First-principles data

formula	space group	system	theory	remark	full width at half maximum of the emission band at room temperature for electron capture at charge +1 [eV]
Al2O3 (aluminium oxide)	#60	S_O, site 8d at 0.15 0.39 0.4	r2SCAN with HSE06 band edges	further charges may be stable	0.79